Computed values

[r2SCAN] orthorhombic TlRb2I3 (Immm) (remark: doubtful): hole mass (harmonic mean over directions) = 1.139 m_e